Simulation summary

## AlGaIn2P4 [P3m1], at 4 GPa
DFT-PBEsol results
lowest q = 0 optical phonon frequency ν_opt (minus sign if imaginary): 39.81 cm-1

## ZnCd2SSe2 [P3m1]
DFT-PBEsol results
lowest q = 0 optical phonon frequency ν_opt (minus sign if imaginary): 23.51 cm-1